Computed values

r²SCAN+rVV10 predicts that Si2H2Cl4 (P21/c) (remark: doubtful) has an electron effective mass m* of 1.83 m_0.
r²SCAN gives HfIrAgSn (I-4m2) (remark: doubtful: the gap is so narrow that the bands may be inverted) an electron effective mass m* of 1.88 m_0.
vdW-DF2 gives orthorhombic TiWO5 (No. 26) (uniaxial [100] strain of +1.5%, laterally clamped) an electron effective mass m* of 1.04 m_0.
r²SCAN predicts that tetragonal ordered Cs1.5K0.5TeCl4I2 (No. 115) has an electron effective mass m* of 0.44 m_0.
r²SCAN predicts that orthorhombic Ag5PSe4Cl2 (No. 38) has an electron effective mass m* of 0.22 m_0.
r²SCAN+rVV10 predicts that Tl2MgUSe4 (P2/m) has an electron effective mass m* of 3.00 m_0.
r²SCAN predicts that Cs2TmLuO4 (P-3m1) has an electron effective mass m* of 0.46 m_0.
r²SCAN+rVV10 gives orthorhombic ordered Ga0.2Al0.8Sb (No. 44) an electron effective mass m* of 0.25 m_0.